DFT results

Q: What does r2SCAN give for Ti4Fe3Co (No. 47)?
A: The hydrostatic bulk modulus is 115 GPa.